Simulation summary

Crystal	Symmetry	Case	Theory	Mean distance from Zr to its 15 nearest neighbours [Å]	Mean distance from Cr to its 15 nearest neighbours [Å]
V₄CrZrC₂	C2/m	m/n superlattice, m = 2, n = 2	DFT-r2SCAN	2.823	2.707